Computed values

formula	space group	method	result
Cr2O13P3	#14	r2SCAN+U	n(Cr 3d) per atom summed over filled states 3.9; chromium 3d band centre (filled states only, Fermi level at zero) -4.31 eV; n(P 3p) per atom summed over filled states 1.0; phosphorus 3p band centre (filled states only, Fermi level at zero) -5.52 eV; n(O 2p) per atom summed over filled states 4.8; oxygen 2p band centre (filled states only, Fermi level at zero) -3.34 eV
Cd4F12Li3Rb	#204	r2SCAN meta-GGA	n(Rb 4p) per atom summed over filled states 6.0; normalized first moment of the occupied Rb 4p projected density of states about the VBM -7.72 eV; n(Cd 4d) per atom summed over filled states 9.9; normalized first moment of the occupied Cd 4d projected density of states about the VBM -4.97 eV; n(F 2p) per atom summed over filled states 5.8; normalized first moment of the occupied F 2p projected density of states about the VBM -1.83 eV
F6In3Sc	#87	r2SCAN meta-GGA	n(Sc 3d) per atom summed over filled states 1.0; normalized first moment of the occupied Sc 3d projected density of states about the VBM -5.11 eV; n(In 5s) per atom summed over filled states 1.8; normalized first moment of the occupied In 5s projected density of states about the VBM -2.06 eV; n(In 5p) per atom summed over filled states 0.5; normalized first moment of the occupied In 5p projected density of states about the VBM -4.33 eV
RbCaIBr2	P4mm	r2SCAN+rVV10	n(Rb 4p) per atom summed over filled states 6.0; normalized first moment of the occupied Rb 4p projected density of states about the VBM -9.69 eV; n(I 5p) per atom summed over filled states 5.7; normalized first moment of the occupied I 5p projected density of states about the VBM -0.77 eV; n(Br 4p) per atom summed over filled states 5.8; normalized first moment of the occupied Br 4p projected density of states about the VBM -1.40 eV
IrPY2	#38	r2SCAN meta-GGA	n(Y 4d) per atom summed over filled states 2.0; yttrium 4d band centre (filled states only, Fermi level at zero) -2.46 eV; n(Ir 5d) per atom summed over filled states 8.1; iridium 5d band centre (filled states only, Fermi level at zero) -2.23 eV; n(P 3p) per atom summed over filled states 3.9; phosphorus 3p band centre (filled states only, Fermi level at zero) -3.29 eV
Ca2GaGe3Pd4	#115	r2SCAN meta-GGA	n(Pd 4d) per atom summed over filled states 9.3; palladium 4d band centre (filled states only, Fermi level at zero) -3.67 eV; n(Ga 4s) per atom summed over filled states 1.3; gallium 4s band centre (filled states only, Fermi level at zero) -6.46 eV; n(Ga 4p) per atom summed over filled states 2.3; gallium 4p band centre (filled states only, Fermi level at zero) -3.14 eV
AgNpSe3Tl	#63	r2SCAN+rVV10	n(Np 5f) per atom summed over filled states 4.0; normalized first moment of the occupied Np 5f projected density of states about the VBM -0.82 eV; n(Se 4p) per atom summed over filled states 4.5; normalized first moment of the occupied Se 4p projected density of states about the VBM -2.11 eV
Ti2Sn3O10	Cmm2	r2SCAN meta-GGA	n(O 2p) per atom summed over filled states 5.0; normalized first moment of the occupied O 2p projected density of states about the VBM -2.65 eV
C15H12N6OPbS2	P-1	r2SCAN+rVV10	n(Pb 6s) per atom summed over filled states 1.9; normalized first moment of the occupied Pb 6s projected density of states about the VBM -5.74 eV; n(Pb 6p) per atom summed over filled states 1.1; normalized first moment of the occupied Pb 6p projected density of states about the VBM -3.40 eV; n(C 2p) per atom summed over filled states 2.6; normalized first moment of the occupied C 2p projected density of states about the VBM -5.14 eV
CaMnTe2	P-3m1	r2SCAN+rVV10	n(Mn 3d) per atom summed over filled states 5.4; normalized first moment of the occupied Mn 3d projected density of states about the VBM -3.27 eV; n(Te 5s) per atom summed over filled states 1.9; normalized first moment of the occupied Te 5s projected density of states about the VBM -10.72 eV; n(Te 5p) per atom summed over filled states 5.2; normalized first moment of the occupied Te 5p projected density of states about the VBM -2.30 eV
Ir3Zr5	#193	r2SCAN meta-GGA	n(Zr 4d) per atom summed over filled states 3.0; zirconium 4d band centre (filled states only, Fermi level at zero) -2.34 eV; n(Ir 5d) per atom summed over filled states 7.9; iridium 5d band centre (filled states only, Fermi level at zero) -3.23 eV
CrMoO6Sr2	#12	r2SCAN+U	n(Cr 3d) per atom summed over filled states 4.1; normalized first moment of the occupied Cr 3d projected density of states about the VBM -3.59 eV; n(Mo 4d) per atom summed over filled states 3.6; normalized first moment of the occupied Mo 4d projected density of states about the VBM -5.55 eV; n(O 2p) per atom summed over filled states 5.1; normalized first moment of the occupied O 2p projected density of states about the VBM -4.33 eV
Li2S5Sr2Zr	#12	r2SCAN meta-GGA	n(Zr 4d) per atom summed over filled states 2.5; n(S 3p) per atom summed over filled states 5.2; normalized first moment of the occupied S 3p projected density of states about the VBM -1.87 eV
Al2Co2FeIr2Ti	#115	r2SCAN meta-GGA	n(Ti 3d) per atom summed over filled states 2.9; titanium 3d band centre (filled states only, Fermi level at zero) -3.04 eV; n(Fe 3d) per atom summed over filled states 6.5; iron 3d band centre (filled states only, Fermi level at zero) -3.89 eV; n(Co 3d) per atom summed over filled states 7.9; cobalt 3d band centre (filled states only, Fermi level at zero) -2.40 eV
InScSn	#14	r2SCAN meta-GGA	n(Sc 3d) per atom summed over filled states 1.9; scandium 3d band centre (filled states only, Fermi level at zero) -1.57 eV; n(In 5s) per atom summed over filled states 1.2; indium 5s band centre (filled states only, Fermi level at zero) -5.30 eV; n(In 5p) per atom summed over filled states 2.0; indium 5p band centre (filled states only, Fermi level at zero) -3.36 eV
LaN2OTa	#14	r2SCAN meta-GGA	n(La 5d) per atom summed over filled states 1.2; normalized first moment of the occupied La 5d projected density of states about the VBM -3.14 eV; n(La 4f) per atom summed over filled states 0.2; normalized first moment of the occupied La 4f projected density of states about the VBM -2.03 eV; n(Ta 5d) per atom summed over filled states 2.5; normalized first moment of the occupied Ta 5d projected density of states about the VBM -3.87 eV